## Pt-Pd-Cu compound Pt3Pd2Cu (P-3m1)
EAM (force field) results
bulk modulus: 241 GPa

## Mg-Pt-Au compound MgPt5Au2 (I4/mmm)
DFT (r2SCAN) results
bulk modulus: 203 GPa

## Rb2InBiBrCl5 (P1)
PET-MAD-S 1.6 (machine-learned potential) results
bulk modulus: 14 GPa

## Pd-Au-In compound PdAu6In (I4/mmm)
DFT (PBEsol) results
bulk modulus: 164 GPa